## HfO₂ (Pca2₁), substitutional As on the O site, under growth conditions most conducive to the defect, on the 4a site at (0.13, 0.43, 0.36)
r2SCAN with HSE06 band edges results
remark: further charges may be stable
formation energy (charge +3, Fermi level at VBM): -2.99 eV
formation energy (charge +2, Fermi level at VBM): -0.45 eV
formation energy (charge +1, Fermi level at VBM): 1.86 eV
formation energy (charge 0, Fermi level at VBM): 5.04 eV
formation energy (charge -1, Fermi level at VBM): 8.45 eV

## MnCu₃ (I4/mmm), (101) surface, top layer Mn, then Cu
r2SCAN meta-GGA results
WF: 3.59 eV

## FeO (Fm3̄m), DFT+U geometry obtained with the r2SCAN functional
HISS results
calculated band-gap energy: 3.76 eV

## La₂Ru₃Ge (R3̄m), (112̄6) surface
DFT (PBEsol) results
WF: 3.27 eV

## Hg₄Te₃S (P4̄m2)
r2SCAN+rVV10 results
L* value: 66
CIELAB a*: 2
colour coordinate b*: 3
chroma in the CIE L*a*b* colour space: 4

## CdZnTe₂ (Cm), substitutional In on the Cd site, crystallographic site 2a located at 0, 0, 0
DD-RSH-CAM results
(1+/1-) transition level above the valence band: 1.96 eV
(1+/1-) transition level below the conduction band: 0.33 eV

## LaNiAg (Cmcm)
r2SCAN meta-GGA results
Fermi velocity vF (rms): 0.42 ×10⁶ m/s
logarithmic average phonon frequency ω_log: 10 meV
α²F(ω)/ω-weighted RMS phonon energy: 12 meV
Eliashberg function moment 2∫ω α²F(ω) dω: 77 meV²
phonon energy at which the cumulative electron-phonon coupling λ(ω) reaches half its total: 11 meV
ħω_max: 23 meV

## wurtzite GaN (P63mc), Cd on Ga's site next to a vacancy of Ga
HSE06 hybrid DFT results
remark: Cd_Ga–v_Ga can rearrange into a lower defect
complex binding energy for Cd_Ga′ + V_Ga′ ⇌ (Cd_Ga–V_Ga)′′ (positive if bound): -0.22 eV
complex binding energy for Cd_Ga′ + V_Ga′′ ⇌ (Cd_Ga–V_Ga)′′′ (positive if bound): -0.54 eV